DFT results

Within r2SCAN+rVV10, Ni(111) deposited on polar orthorhombic hafnia-structured HfO2(110) (remark: this method failed a lab check: a work of adhesion's change between two substrates) is found to have a work of interfacial separation per unit area of 1.89 J/m^2, an effective work of adhesion min(W_sep, 2γ_metal) of 1.89 J/m^2 and a contact angle of 104 °. I4/mmm SrO2(001) with a F-43m TiPtGe(110) overlayer was studied in r2SCAN+rVV10, where its interface separation energy equals 4.88 J/m^2, its shortest interatomic distance across the interface equals 1.79 angstrom and its interface dipole potential equals 1.14 eV.